Simulation summary

hybrid DFT (HSE06) run on Rb2HgSe2 (space group C2/m), on the lattice of Cs2HgSe2 finished: computed band gap = 2.33 eV
DFT (r2SCAN) run on orthorhombic Cd4MgHgSe4Te2 (space group #25), at 3 GPa finished: computed band gap = 0.87 eV
hybrid DFT (HSE06) run on orthorhombic Sr2PuS4 (space group #55) finished: computed band gap = 1.65 eV
r²SCAN+rVV10 run on tetragonal BaMgBi2 (space group #139) finished: computed band gap = 0.00 eV
DFT (LDA) run on tetragonal CO2 (space group #136), started as P41212 finished: computed band gap = 6.32 eV
hybrid DFT (HSE06) run on RbGdCdS3 (space group Cmcm) finished: computed band gap = 3.64 eV
hybrid DFT (HSE06) run on triclinic Ag2PbCuBr6 (space group #1) finished: computed band gap = 0.45 eV
N12-SX run on monoclinic SbGa3Se6 (space group #11), on the lattice of SbAs3Se6 finished: computed band gap = 1.36 eV
hybrid DFT (HSE06) run on triclinic MgFe3(PO4)3 (space group #1) finished: computed band gap = 1.50 eV
hybrid DFT (HSE06) run on cubic MgInF3 (space group #221) finished: computed band gap = 3.67 eV
r²SCAN0 run on C5OsSe5 (space group C2/c), on the lattice of C5FeSe5 finished: computed band gap = 2.45 eV
hybrid DFT (HSE06) run on orthorhombic C (space group #71) finished: computed band gap = 1.36 eV; vs experiment: C (diamond, Fd-3m): band gap 5.47 eV (undoped)